compound & symmetry & case & functional & remark & result \\
\hline
In(NH$_{3}$)(NH$_{2}$)F$_{2}$ & #14 & - & r2SCAN with spin–orbit coupling & - & valence-band spin splitting 0.00 meV; k-linear spin-splitting coefficient of the valence band 0.00 eV Å; CB spin splitting 0.00 meV; linear spin-splitting coefficient of the conduction band 0.00 eV Å \\
TaSn$_{3}$S$_{5}$Se$_{3}$ & #6 & - & HSE06 & doubtful: it includes the strain energy of another functional's geometry & formation energy per atom -0.5 eV per atom \\
Nb$_{2}$FeIr$_{5}$ & #38 & - & r²SCAN & - & niobium 4d density of states at the Fermi energy per eV per niobium atom 0.39; iron 3d density of states at the Fermi energy per eV per iron atom 1.23; iridium 5d density of states at the Fermi energy per eV per iridium atom 0.43 \\
Zr$_{2}$GeAs$_{3}$ & #115 & - & r²SCAN & - & avg. imaginary dielectric constant from band-to-band transitions (800–2500 nm) 24.3; volume-normalized absorption cross-section of a small spherical particle in water, averaged over λ = 700–1350 nm 5.1 μm² per μm³; volume-normalized absorption cross-section of a small spherical particle in water, averaged over λ = 400–700 nm 10.3 μm² per μm³ \\
C$_{16}$H$_{8}$Cl$_{2}$N$_{2}$O$_{2}$S$_{2}$ & #2 & - & HSE06 & - & calculated direct band gap 1.77 eV; calculated band gap with SOC 1.77 eV \\
TaRh2 & Cmmm & - & r²SCAN & metallic, and in good metals electrons carry most of the heat & Pugh's ratio B/G 2.45; longitudinal wave speed c$_{L}$ 5.41 km/s; transverse speed of sound 2.78 km/s; mean sound velocity v$_{m}$ 3.12 km/s; T$_{D}$ 377 K; minimum lattice thermal conductivity κ$_{min}$ 1.0 W/m·K \\
Ca4SiO2 & Pnma & - & r²SCAN & - & density ρ 2.62 g cm⁻³; energy relative to competing phases 262 meV/atom; cohesive energy of the solid 4.50 eV per atom; density of states at the Fermi level 0.22 per eV per atom \\
AuAlTe & #12 & at a temperature of 600 K & r2SCAN+rVV10 & metallic, and in good metals electrons carry most of the heat; the lattice part leaves out scattering by electrons, so may be too high & κ$_{lat}$ (a axis) 2.6 W/m·K; lattice thermal conductivity along the b axis 2.9 W/m·K; c-axis phonon thermal conductivity k$_{ph}$ 1.3 W/m·K \\